First-principles data

HSE run on Ga5N2As3 (space group R3m) finished: unit cell volume (hexagonal axes) = 539.6 Å³, number of atoms in the cell = 30
r²SCAN run on rhombohedral Ti₅Pt₂C₃ (space group R3̄m, No. 166) finished: cell volume (hexagonal axes) = 375.3 Å³, number of formula units Z = 3
r²SCAN run on rhombohedral KTbS₂ (space group R3̄m, No. 166) finished: unit cell volume (hexagonal axes, Z = 3) = 312.8 Å³
r²SCAN run on rhombohedral Sc₂BiSe (space group R3m, No. 160) finished: unit-cell volume (hexagonal axes, 12 atoms) = 285.7 Å³
r²SCANh run on rhombohedral CaCoSc₂SbI₄ (space group R3m, No. 160) finished: conventional cell volume (hexagonal axes, Z = 3) = 872.9 Å³
MACE-MPA-0 (machine-learned potential) run on orthorhombic MoFeNi₂ (space group Pmmm, No. 47) finished: unit-cell volume (Z = 1) = 49.18 Å³, volume per atom = 12.30 Å³
PET-MAD-S 1.6 (machine-learned potential) run on ε-Cu3Sn (space group Pmmn) finished: volume of the conventional unit cell (Z = 2) = 112.2 Å³, volume per atom = 14.02 Å³
r²SCAN+U run on tetragonal Ra₂CoF₆ (space group I4/mmm, No. 139) finished: cell volume (18 atoms) = 288.5 Å³, volume per atom = 16.03 Å³
rev-vdW-DF2 run on monoclinic I₂Br (space group C2, No. 5) finished: volume of the conventional unit cell = 469.4 Å³, number of formula units Z = 4
r²SCAN+rVV10 run on orthorhombic Mg₃SbP (space group Pnma, No. 62) finished: conventional cell volume (20 atoms) = 462.4 Å³
r²SCAN run on hexagonal YCo₅Si₃ (space group P6₃/m, No. 176) finished: unit cell volume (Z = 6) = 677.2 Å³
MEAM (force field) run on orthorhombic Cr₃Fe₅ (space group Cmmm, No. 65) finished: conventional cell volume = 190.0 Å³, number of formula units Z = 2